DFT results

r2SCAN+rVV10 shifted to the HSE06 gap run on thallium acetylacetonate in Iba2 finished: refractive index in the long-wavelength limit = 1.85, high-frequency dielectric constant = 3.41, optical constant n at 589 nm = 1.90, long-wavelength birefringence = 0.054, refractive-index anisotropy at 589 nm = 0.091, Abbe number = 19
r²SCAN run on (100)-oriented strontium dialuminate surface in Pmn21, top layer SrO, then Al, from the bulk band edges finished: surface electron affinity χ = 1.81 eV
r2SCAN shifted to the HSE06 gap + SOC run on FrAlPo2 in C2/c finished: refractive index in the long-wavelength limit = 2.51, high-frequency dielectric constant = 6.28, optical constant n at 589 nm = 3.01, long-wavelength birefringence = 0.228, refractive-index anisotropy at 589 nm = 0.390, direct absorption onset at α = 1 μm⁻¹ = 1.93 eV
r2SCAN+DMFT at 600 K with a fixed double counting run on Fe5Ga intermetallic in Cmmm, double counting: fixed, kelvin: 600 finished: magnetic-ion share of the DMFT DOS at the gap edge where that share is smaller (0 if gapless or if a wide band sets the gap) = 0.00 %
r²SCAN run on InAlP2 in I-42d, +1.5% biaxial strain in the (001) plane finished: lowest q = 0 optical phonon frequency ν_opt (minus sign if imaginary) = 87.48 cm^-1
r2SCAN + SOC run on calcium lutetium oxide CaLu2O4 in Pnma, valence-band holes finished: maximum PF/τ at 300 K = 5.9 ×10¹⁰ W/(m K² s), maximum PF/τ at 600 K = 11 ×10¹⁰ W/(m K² s), maximum PF/τ at 900 K = 15 ×10¹⁰ W/(m K² s)
BEEF-vdW run on monoclinic tungsten dioxide finished: cell length a = 5.623 angstrom, cell length b = 4.949 angstrom, unit cell dimension c = 5.721 angstrom, crystallographic angle β = 120.61 deg [lab value: a = 4.86, c = 2.77 Å (distorted rutile, rutile-type tetragonal cell of distorted structure, on the paper's own axes)]
HSE run on MgPdAuZn5 intermetallic in C2/m (remark: doubtful) finished: excess enthalpy over a mechanical mixture of Immm MgPd2Zn5 and Immm MgAu2Zn5 = 5.578 meV atom⁻¹
PBEsol+DMFT run on rhenium cobalt germanide ReCo2Ge in Fm-3m finished: largest screened d-shell local moment in the paramagnetic phase = 0.469 Bohr magnetons, maximum equal-time d-shell moment = 1.462 Bohr magnetons, quasiparticle mass renormalisation = 1.473
r2SCAN+rVV10 with HSE06 band edges run on Ge4Se9 in Pca21, Cl_Se center, 4a position with (x, y, z) = (0.15, 0.34, 0.48) finished: ZPL energy for hole capture by the 0 charge state = 1.16 eV, structural relaxation energy after a defect of charge 0 captures a hole = 0.76 eV, mean phonon energy Eph for capture of a hole by the 0 charge state = 14 meV, lower-bound estimate of the Huang–Rhys parameter S for hole trapping in charge state 0 = 53.0, classical activation energy for non-radiative capture of a hole by the defect with charge 0 = 0.05 eV
r²SCAN run on Cu2SiSe3 in Cc finished: elastic stiffness constant C44 = 28.1 GPa, elastic stiffness constant C55 = 26.0 GPa, elastic stiffness constant C66 = 35.1 GPa, elastic stiffness constant C15 = 10.7 GPa, elastic stiffness constant C25 = -11.4 GPa, elastic stiffness constant C35 = -0.8 GPa
r2SCAN+U run on Mg2MnSnO6 in R3, at 300 K finished: phonon thermal conductivity along the a axis = 14 W/m-K, κ_lat (b axis) = 14 W/m-K, c-axis lattice thermal conductivity = 15 W/m-K
r²SCAN run on C15 ThRu2 finished: one-dimensional r.m.s. amplitude of vibration of thorium atoms at 298 K = 0.110 angstrom, one-dimensional r.m.s. amplitude of vibration of ruthenium atoms at 298 K = 0.102 angstrom
r2SCAN+rVV10 run on C8H13ClN4O3 in C2 finished: H–N nearest-neighbor distance = 1.02 angstrom, C–H nearest-neighbor distance = 1.08 angstrom, C–O nearest-neighbor distance = 1.23 angstrom, dNN(C–C) = 1.36 angstrom, H–Cl nearest-neighbor distance = 2.08 angstrom
HSE06 + SOC run on TiP-type HfAs finished: thermopower of the undoped material at 600 K assuming DOS-proportional scattering = -2 μV/K, thermopower of the undoped material at 900 K assuming DOS-proportional scattering = 1 μV/K
HSE06 + SOC run on AlAsP (P content 75%)/InAlP (In content 31.25%) heterojunction, pseudomorphic on In0.3125Al0.6875P(001) finished: conduction band offset ΔEc (positive if lower in AlAs0.25P0.75) = 0.209 eV, valence band offset ΔEv (positive if lower in In0.3125Al0.6875P) = 0.006 eV, calculated Eg(AlAs0.25P0.75) = 1.971 eV, calculated Eg(In0.3125Al0.6875P) = 2.186 eV